DFT results

With r²SCAN, we obtain for orthorhombic SrCeO3 a wave-like tunneling fraction of the lattice thermal conductivity at 300 K from the Boltzmann transport equation with r2SCAN of 21 %, a κL,max/κL,min at 300 K (r2SCAN, BTE) of 1.07 and a proportion of heat-carrying phonon scattering due to four-phonon interactions in an r2SCAN BTE calculation at 300 K of 19 %.
Calculations on Sr3YRhO6 [R-3c] with Boltzmann equation in r2SCAN yield a wave-like tunneling fraction of the lattice thermal conductivity at 300 K from the Boltzmann transport equation with r2SCAN of 8 %, a directionally averaged lattice contribution to the thermal conductivity at 300 K (DFT, r2SCAN) of 6 W/m-K, a κL,max/κL,min at 300 K (r2SCAN, BTE) of 1.79, a κ_lat along the lowest-conductivity axis (T = 300 K, BTE, r²SCAN) of 4.74 W/m-K and an average phonon broadening relative to mode frequency at 300 K from the BTE with the r2SCAN functional of 1.6 %.
Calculations on Ra2IBrF2 [P21/m] with r²SCAN yield a wave-like tunneling fraction of the lattice thermal conductivity at 300 K from the Boltzmann transport equation with r2SCAN of 13 %, a κL,max/κL,min at 300 K (r2SCAN, BTE) of 1.88, a κ_lat along the lowest-conductivity axis (T = 300 K, BTE, r²SCAN) of 0.65 W/m-K, an average phonon broadening relative to mode frequency at 300 K from the BTE with the r2SCAN functional of 3.2 %, a highest principal lattice thermal conductivity (LTC) at 300 K from an r2SCAN phonon BTE calculation of 1.22 W/m-K and a Λ at κ_cum/κL = 0.5 (r2SCAN phonon BTE, 300 K) of 10.0 nm.
Calculations on Cu4TiS4 [I-42m] with Boltzmann equation in r2SCAN yield a wave-like tunneling fraction of the lattice thermal conductivity at 300 K from the Boltzmann transport equation with r2SCAN of 4 %, a directionally averaged lattice contribution to the thermal conductivity at 300 K (DFT, r2SCAN) of 3.7 W/m-K, a κL,max/κL,min at 300 K (r2SCAN, BTE) of 1.32, a κ_lat along the lowest-conductivity axis (T = 300 K, BTE, r²SCAN) of 3.02 W/m-K and an average phonon broadening relative to mode frequency at 300 K from the BTE with the r2SCAN functional of 3.2 %.